DFT results

We ran r2SCAN on rhombohedral ZrSbO3F3 (R3) and found that its unit cell volume (hexagonal axes, Z = 3) is 357.6 Å³ and its volume per atom is 14.90 Å³.